First-principles data

formula	symmetry	method	remark	result	observed
SrAg2S2	P-3m1, trigonal	GGA-PBEsol	-	entropy at 298.15 K 199.85 J/(mol K)	-
Sc3Se	Cmcm, orthorhombic	GGA-PBEsol	-	lowest optical phonon at the zone centre (negative if imaginary) 106.5 cm⁻¹; mean linear thermal expansion coefficient at 300 K 12.34 10⁻⁶/K; mean Grüneisen parameter at 300 K 1.402; heat capacity at constant pressure at 300 K 97.96 J/(mol K); entropy at 298.15 K 127.92 J/(mol K)	-
Fr2S2	Immm, orthorhombic	r²SCAN+rVV10	-	vibrational entropy (50 K) 57.2 J/(mol K); vibrational entropy (100 K) 106.4 J/(mol K); vibrational entropy (200 K) 166.8 J/(mol K); vibrational entropy (298 K) 204.0 J/(mol K); vibrational entropy (600 K) 272.0 J/(mol K); vibrational entropy (1000 K) 322.8 J/(mol K)	-
CuGaTiTe3	P21/m, monoclinic	r²SCAN+rVV10	-	energy above hull 127 meV/atom; cohesive energy 3.70 eV/atom; states at Fermi level 0.10 per eV per atom; unenhanced Sommerfeld coefficient 1.44 mJ/(mol K²); density 6.34 g/cm³; formation energy with spin-orbit coupling -0.423 eV/atom	-
Ag2NiCr3Se8	R-3m, rhombohedral	r²SCAN	-	isochoric heat capacity (50 K) 108 J/(mol K); isochoric heat capacity (100 K) 227 J/(mol K); isochoric heat capacity (200 K) 308 J/(mol K); isochoric heat capacity (298 K) 329 J/(mol K); isochoric heat capacity (600 K) 344 J/(mol K); isochoric heat capacity (1000 K) 347 J/(mol K)	-
Hf3Zr3RhBi2	P-62m, hexagonal	r²SCAN	-	energy above hull 0.0 meV/atom; cohesive energy 5.63 eV/atom; states at Fermi level 0.60 per eV per atom; unenhanced Sommerfeld coefficient 12.78 mJ/(mol K²); density 11.06 g/cm³; formation energy with spin-orbit coupling -0.479 eV/atom	-
SrCdAsH	P63mc, hexagonal	r²SCAN	-	isochoric heat capacity (50 K) 33.6 J/(mol K); isochoric heat capacity (100 K) 58.4 J/(mol K); isochoric heat capacity (200 K) 73.2 J/(mol K); isochoric heat capacity (298 K) 81.2 J/(mol K); isochoric heat capacity (600 K) 92.0 J/(mol K); isochoric heat capacity (1000 K) 96.4 J/(mol K)	-
Sc2ZnGa8	P4/mmm, tetragonal	r²SCAN	-	energy above hull 65 meV/atom; cohesive energy 3.24 eV/atom; states at Fermi level 0.36 per eV per atom; unenhanced Sommerfeld coefficient 9.2 mJ/(mol K²); density 6.21 g/cm³	-
YNiP2	I-4m2, tetragonal	PBEsol+DMFT	-	electronic heat capacity coefficient γ 3.304 mJ/(mol K²)	-
orthorhombic M-type LaFe12O19	-	r²SCAN+U	-	energy above hull 33 meV/atom; states at Fermi level 0.25 per eV per atom; unenhanced Sommerfeld coefficient 18.9 mJ/(mol K²); density 5.33 g/cm³	-
HfVN	P4/nmm, tetragonal	r²SCAN	-	energy above hull 0.0 meV/atom; cohesive energy 6.64 eV/atom; states at Fermi level 0.33 per eV per atom; unenhanced Sommerfeld coefficient 2.31 mJ/(mol K²); density 10.88 g/cm³; formation energy with spin-orbit coupling -1.365 eV/atom	-
TaPt	P4/mmm, tetragonal	r²SCAN	-	entropy at 298.15 K 76.26 J/(mol K)	-
ZnSeO3·H2O	P21/c, monoclinic	r²SCAN+rVV10	-	isochoric heat capacity (50 K) 24.0 J/(mol K); isochoric heat capacity (100 K) 60.0 J/(mol K); isochoric heat capacity (200 K) 104.8 J/(mol K); isochoric heat capacity (298 K) 129.6 J/(mol K); isochoric heat capacity (600 K) 162.4 J/(mol K); isochoric heat capacity (1000 K) 176.8 J/(mol K)	-
Ag4Au3In	C2/m, monoclinic	r²SCAN	-	energy above hull 54 meV/atom; cohesive energy 3.08 eV/atom; states at Fermi level 0.27 per eV per atom; unenhanced Sommerfeld coefficient 5.04 mJ/(mol K²); density 13.16 g/cm³; formation energy with spin-orbit coupling -0.064 eV/atom	-
amorphous As27Se43S30	-	r²SCAN+rVV10	a learned potential made the glass	vibrational entropy at 300 K 4.69 k_B per atom; zero-point energy 31.0 meV/atom	-
PaCF	R-3m, rhombohedral	r²SCAN, harmonic	-	ratio of the lowest phonon gap's upper edge to its lower (1 if there is no gap) by r2SCAN 1.08; zero-point energy by r2SCAN 56.2 meV per atom; vibrational entropy at 298 K by r2SCAN 69.9 J/(mol K)	-
Pt3Ge	Imma, orthorhombic	r²SCAN	-	energy above hull 9 meV/atom; cohesive energy 5.54 eV/atom; states at Fermi level 0.19 per eV per atom; unenhanced Sommerfeld coefficient 1.76 mJ/(mol K²); density 17.79 g/cm³; formation energy with spin-orbit coupling -0.276 eV/atom	-
MgO2	Pa-3	LDA	-	lowest optical phonon at the zone centre (negative if imaginary) 219.3 cm⁻¹; mean linear thermal expansion coefficient at 300 K 7.720 10⁻⁶/K; mean Grüneisen parameter at 300 K 1.106; heat capacity at constant pressure at 300 K 53.19 J/(mol K); entropy at 298.15 K 40.71 J/(mol K)	-
Ca3PdAl3Si2	P-62m, hexagonal	r²SCAN	-	energy above hull 12 meV/atom; cohesive energy 4.00 eV/atom; states at Fermi level 0.35 per eV per atom; unenhanced Sommerfeld coefficient 7.47 mJ/(mol K²); density 3.35 g/cm³	-
Ca5Al2Bi6	Pbam, orthorhombic	ab initio molecular dynamics (r²SCAN, at a learned potential's melting point)	-	heat of fusion by ab initio dynamics 217 kJ/mol; change of volume on melting 5.2 %; volume of the crystal at the calculated melting point, by ab initio dynamics 33.31 Å³ per atom; density of the melt at the calculated melting point, by ab initio dynamics 5.50 g/cm³; density of states at the Fermi level of the melt at the calculated melting point, by ab initio dynamics 0.28 per eV and atom	-
CuAl	P4/mmm	r²SCAN	-	energy above hull 69 meV/atom; cohesive energy 3.91 eV/atom; states at Fermi level 0.27 per eV per atom; unenhanced Sommerfeld coefficient 1.28 mJ/(mol K²); density 5.80 g/cm³	CuAl (body-centered orthorhombic): density 5.13 g/cm³
BaCuAgSb2	P4/nmm, tetragonal	r²SCAN+rVV10	-	energy above hull 0.0 meV/atom; cohesive energy 3.61 eV/atom; states at Fermi level 0.35 per eV per atom; unenhanced Sommerfeld coefficient 4.05 mJ/(mol K²); density 7.40 g/cm³; formation energy with spin-orbit coupling -0.590 eV/atom	-
Hf2RhGa2	C2/m, monoclinic	r²SCAN	-	energy above hull 66 meV/atom; cohesive energy 5.47 eV/atom; states at Fermi level 0.47 per eV per atom; unenhanced Sommerfeld coefficient 5.55 mJ/(mol K²); density 11.3 g/cm³; formation energy with spin-orbit coupling -0.701 eV/atom	-
SrPd4GaSn2	R-3m, rhombohedral	r²SCAN	-	energy above hull 86 meV/atom; cohesive energy 4.07 eV/atom; states at Fermi level 0.42 per eV per atom; unenhanced Sommerfeld coefficient 7.84 mJ/(mol K²); density 8.41 g/cm³; formation energy with spin-orbit coupling -0.617 eV/atom	-